Simulation summary

## ScAlN2 in Pmc21, interstitial Al
r2SCAN with HSE06 band edges results
remark: further charges may be stable
zero phonon line (hole capture at charge +2): 3.00 eV
relaxation energy (hole capture at charge +2): 0.66 eV
mean phonon energy (hole capture at charge +2): 66 meV
lower bound on the Huang Rhys factor (hole capture at charge +2): 9.9
classical barrier to nonradiative capture (hole capture at charge +2): 2.07 eV
emission peak if radiative (hole capture at charge +2): 2.34 eV

## ordered CdSn$_{0.5}$Si$_{0.5}$As$_{2}$ in I-42m, tetragonal, electron transport
r2SCAN+SOC results
remark: The undoped crystal's own electrons and holes change the coefficient by 10 μV/K or more up to 10¹⁹ per cm³ at 300 K, up to 10¹⁹ at 600 K and up to 10²⁰ at 900 K, and the second set's often at heavier doping and lower temperature too. Those values hang on the gap, and on giving electrons and holes the same relaxation time. r2SCAN usually makes a gap too narrow
highest power factor over relaxation time (with a coefficient of at least 100 microvolt per K, 600 K): 13 ×10¹⁰ W/(m K² s)
highest power factor over relaxation time (with a coefficient of at least 100 microvolt per K, 900 K): 28 ×10¹⁰ W/(m K² s)

## Fe$_{13}$Ga$_{3}$ in Amm2, orthorhombic
PBEsol+DMFT at 600 K with a fixed double counting results
magnetic ions' share of the states at the poorer edge of the gap by DMFT, taken as 0 if there is no gap or a wide band sets it: 0.00 %
mean lasting moment of the Fe atoms by DMFT: 1.69 μB

## F$_{6}$InTl$_{2}$V in P-1, triclinic
r2SCAN+U results
energy above hull: 46 meV/atom
density: 6.40 g/cm³
formation energy with spin-orbit coupling: -2.389 eV/atom